DFT results

Calculations on N2Na2Si in C2/m (on the lattice of Na2CN2) with DFT (PBEsol) yield a lowest optical phonon at the zone centre (negative if imaginary) of -44.66 cm⁻¹, a mean electronic relative permittivity of 4.971 and a long-wavelength refractive index (mean over directions) of 2.229.

Calculations on CdHgS4Zn2 in I-42m with DFT (PBEsol) yield a lowest optical phonon at the zone centre (negative if imaginary) of 50.30 cm⁻¹.

Calculations on Al3Co4In3Mn2 in I4/mmm with MACE-MPA-0 (machine-learned potential) yield a lowest optical phonon at the zone centre (negative if imaginary) of 82.22 cm⁻¹.

With DFT (PBEsol), we obtain for BeCdSe2 in Cm (-2.25% biaxial strain in the (010) plane, other dimensions held) a lowest optical phonon at the zone centre (negative if imaginary) of 33.50 cm⁻¹, a mean electronic relative permittivity of 7.017 and a long-wavelength refractive index (mean over directions) of 2.649.

Calculations on SSc4Se3Te2 in R3m with r²SCAN+D3(BJ) yield a lowest optical phonon at the zone centre (negative if imaginary) of 18.14 cm⁻¹.

With r²SCAN+rVV10, we obtain for HfSTe in P-6m2 a lowest optical phonon at the zone centre (negative if imaginary) of 19.38 cm⁻¹.

Calculations on LiYAuGa in F-43m with WC yield a lowest optical phonon at the zone centre (negative if imaginary) of 91.62 cm⁻¹.

With MACE-MPA-0 (machine-learned potential), we obtain for Au2CuSbSe4 in I-42m (at 1 GPa) a lowest optical phonon at the zone centre (negative if imaginary) of 12.80 cm⁻¹.

With HSE06 hybrid DFT, we obtain for F6NaRb2Zn in Fm-3m (on the lattice of K2NaZnF6) a lowest optical phonon at the zone centre (negative if imaginary) of -298.2 cm⁻¹.

With SevenNet-l3i5 (machine-learned potential), we obtain for orthorhombic NiSi in Pnma (-2% uniaxial strain along [100]) a lowest optical phonon at the zone centre (negative if imaginary) of 117.3 cm⁻¹.

With GFN1-xTB (tight binding), we obtain for Al2As4BGa in Pmm2 a lowest optical phonon at the zone centre (negative if imaginary) of 41.18 cm⁻¹.

Calculations on CaCu2Pb2Sc in P-3m1 (+1.5% biaxial strain in the (0001) plane, other dimensions held) with SevenNet-0 (machine-learned potential) yield a lowest optical phonon at the zone centre (negative if imaginary) of 46.65 cm⁻¹.